Crystal & Space group & Theory & Result \\
\hline
Rb2SnCl6 & R-3 & BLYP & unit cell volume (hexagonal axes, Z = 3) 925.9 Å³; volume per atom 34.29 Å³ \\
Ba$_2$BiNbO$_6$ (barium bismuth niobium oxide) & No. 148 & CHGNet 0.3.0 (machine-learned potential) & cell volume V (hexagonal axes) 490.7 Å³; number of formula units Z 3; volume per atom 16.36 Å³ \\
Tl$_4$Nb$_2$S$_{11}$ (thallium niobium sulfide) & No. 2 & LAK & unit cell volume 962.2 Å³; number of formula units Z 2 \\
WMoGe$_2$ (tungsten molybdenum germanide) & No. 187 & r²SCAN & conventional cell volume 63.35 Å³; number of atoms in the cell 4 \\
MnPb2 & I4/mcm & HSE06 & volume of the conventional unit cell (Z = 4) 310.3 Å³ \\
CsCl-type TiRu & - & GGA-PBEsol & cell volume V (Z = 1) 28.24 Å³ \\
Zr$_6$MnTe$_2$ (zirconium manganese telluride) & No. 189 & GGA-PBE & volume of the conventional unit cell (Z = 1) 192.6 Å³ \\
intermetallic Co$_{13}$Sn$_3$ & No. 221 & PET-OMat-S (machine-learned potential) & unit cell volume (Z = 1) 202.5 Å³; volume per atom 12.66 Å³ \\
zinc-blende GaP & F-43m & GFN1-xTB (tight binding) & conventional cell volume 180.2 Å³; number of formula units Z 4 \\
Al$_4$TeSe$_2$S & No. 157 & PBE+D3(BJ) & unit cell volume (24 atoms) 609.8 Å³ \\
NaLiCrO4 & Imma & r²SCAN & volume of the conventional unit cell 310.2 Å³; number of formula units Z 4 \\
NbNi2As3 & Pnma & r²SCAN+rVV10 & cell volume V 724.3 Å³; number of formula units Z 8 \\